AsLa4S7 (P-4m2) / r²SCAN / density of states within about 0.4 eV of the Fermi level 0.172 states/eV per atom
Ir3Zr5 (P6_3/mcm) / MS-PBEl / density of states within about 0.4 eV of the Fermi level 0.847 states/eV per atom
WC-type NW / r²SCAN / density of states within about 0.4 eV of the Fermi level 0.517 states/eV per atom
AgMnS4Ti (Imma), (001) in-plane biaxial strain of +3% / HSE06 / density of states within about 0.4 eV of the Fermi level 0.207 states/eV per atom / largest spin moment on one atom 4.053 μB
C2Ge2Si3 (R3m), at 6 GPa / r²SCAN / density of states within about 0.4 eV of the Fermi level 0.140 states/eV per atom
AlAu (P2_1/m) / LDA / density of states within about 0.4 eV of the Fermi level 0.233 states/eV per atom
Ba3CoCu2La6 (P-31m), 33% unlike-species pairs, P-31m ordering / HSEsol / density of states within about 0.4 eV of the Fermi level 1.265 states/eV per atom
LaRu2YZn (Imm2) / BEEF-vdW / density of states within about 0.4 eV of the Fermi level 0.817 states/eV per atom
Ag2GeSiSr (I4mm), Al substitutional on Si, substituted fraction x = 1/5 / vdW-DF-cx / density of states within about 0.4 eV of the Fermi level 0.346 states/eV per atom
In3Te4 (R-3m), Ga substituting for In (site 1 of 2), 1 in 12 / vdW-DF-C09 / density of states within about 0.4 eV of the Fermi level 0.265 states/eV per atom
AgAl8Ti2W (P4mm), Ge substitutional on Al (next to 8 Al and 4 W), substituted fraction x = 1/16 / MS0 / density of states within about 0.4 eV of the Fermi level 0.530 states/eV per atom
FeMgPd2 (Pmmm) / LDA (remark: not the ground state) / density of states within about 0.4 eV of the Fermi level 0.746 states/eV per atom / spin polarisation near the Fermi level -65.35 % / largest spin moment on one atom 2.875 μB
CoNiPd2Sb8 (P-1) / rVV10 / density of states within about 0.4 eV of the Fermi level 0.512 states/eV per atom / energy of mixing from PdNiSb4 and PdCoSb4 in the P21/c structure -0.501 meV/atom
CHf4N4Zr (I4mm), As substitutional on N (site 1 of 4), substituted fraction x = 1/20 / TM / density of states within about 0.4 eV of the Fermi level 0.272 states/eV per atom
Rb2WClI2Br3 (Fmm2) / r²SCAN / density of states within about 0.4 eV of the Fermi level 0.804 states/eV per atom
CuGe4Ir8Li3 (I4/mmm) / optB88-vdW / density of states within about 0.4 eV of the Fermi level 0.319 states/eV per atom
C4Hf3Zr (P4/mmm), neutral H interstitial, cell size N_atoms = 32 / HSE06 / density of states within about 0.4 eV of the Fermi level 0.103 states/eV per atom
O8Pd4Zn (R-3m) / WC / density of states within about 0.4 eV of the Fermi level 0.527 states/eV per atom
PbSnCuSe3 (P21/m), on the lattice of BaSnCuSe3 / r²SCAN / density of states within about 0.4 eV of the Fermi level 0.417 states/eV per atom
HfN6Y5 (C2/m), at 10 GPa / HSE12s / density of states within about 0.4 eV of the Fermi level 0.104 states/eV per atom
Ir3NiB3 (R-3), Se substituting for B, 8.33% Se / PBEsol / density of states within about 0.4 eV of the Fermi level 0.406 states/eV per atom
InGa3N2As2 (Cmm2), neutral Ga vacancy (site 1 of 2), 32-atom cell / r²SCAN / density of states within about 0.4 eV of the Fermi level 0.144 states/eV per atom
Al4Ca2Pd3Pt (P-4m2), neutral Al vacancy defect (site 3 of 3), cell size N_atoms = 30 / optB88-vdW / density of states within about 0.4 eV of the Fermi level 0.448 states/eV per atom